DFT results

tetragonal Ba₂CuO₃ (P4₂/mmc, no. 131) by r2SCAN+U -> calculated offset of the absorption edge above E_g 0.64 eV, Δn at 589 nm 1.129, index of refraction n for 589 nm light 1.81
orthorhombic Rb₂HfO₃ (Cmcm, no. 63), gap: HSE06, wavelength: 589, thickness: 500 by an independent-particle absorption spectrum (r2SCAN, shifted to HSE06's gap) -> calculated offset of the absorption edge above E_g 0.59 eV, index of refraction n for 589 nm light 1.77, Δn at 589 nm 0.046
LiCd2Zn2AlS6 (P1), gap: HSE06, wavelength: 589, thickness: 500 by an independent-particle absorption spectrum (r2SCAN, shifted to HSE06's gap) -> calculated offset of the absorption edge above E_g 0.05 eV, index of refraction n for 589 nm light 2.29, Δn at 589 nm 0.028
orthorhombic MgGa₂SiN₄ (Pmn2₁, no. 31) by an independent-particle absorption spectrum (r2SCAN, shifted to G0W0's gap) -> calculated offset of the absorption edge above E_g 0.12 eV, Δn at 589 nm 0.016, index of refraction n for 589 nm light 2.09
orthorhombic KCuHfS₃ (Cmcm, no. 63), gap: HSE06, wavelength: 589, thickness: 500 by an independent-particle absorption spectrum (r2SCAN, shifted to HSE06's gap) -> calculated offset of the absorption edge above E_g 0.07 eV, index of refraction n for 589 nm light 2.77, Δn at 589 nm 0.511